First-principles data

We ran PBEsol on BeHgPb2As4 [I-42m, no. 121] (lattice parameters set to BeHgSn2As4 values) and found that its lowest ω_opt(Γ) (< 0 if imaginary) is 28.57 1/cm.

When HgZn7Te8 [P3m1] is calculated with r2SCAN, the lowest ω_opt(Γ) (< 0 if imaginary) is 17.39 1/cm, the Tr(κ_L)/3 at room temperature is 3.349 W/m-K, the in-plane (⊥ c) lattice thermal conductivity at room temperature is 4.142 W/m-K and the direction-averaged lattice contribution to the thermal conductivity at room temperature with every element isotopically pure is 3.446 W/m-K.

We ran PBEsol on Sr4Te3 [R-3m] (at 0.5 GPa) and found that its lowest ω_opt(Γ) (< 0 if imaginary) is 39.53 1/cm.

We ran PBEsol on Ag2CuAsTe4 [I-4, no. 82] (ε_biax = +1% in the (110) plane) and found that its lowest ω_opt(Γ) (< 0 if imaginary) is 29.72 1/cm.

When Sn3As2SeS5 [P1, no. 1] (ε_biax = +0.5% in the (010) plane) is calculated with PBEsol, the lowest ω_opt(Γ) (< 0 if imaginary) is 36.65 1/cm.

We ran PBEsol on double perovskite Ba2ScSbO6 (under biaxial strain of +2.25% in the (001) plane, other dimensions fixed) and found that its lowest ω_opt(Γ) (< 0 if imaginary) is 91.00 1/cm, its ε_∞ (isotropic average) is 4.646, its orientationally averaged refractive index in the long-wavelength limit is 2.155 and its birefringence n_∥ − n_⊥ relative to the optic axis is 0.006.

When ScAu4Zn3 [P4/mmm, no. 123] is calculated with PET-OMAD-S (machine-learned potential), the lowest ω_opt(Γ) (< 0 if imaginary) is 28.68 1/cm.

When W2MoGeC4 [P3m1, no. 156] (ε_biax = +1% in the (11-20) plane) is calculated with PBEsol, the lowest ω_opt(Γ) (< 0 if imaginary) is 47.42 1/cm.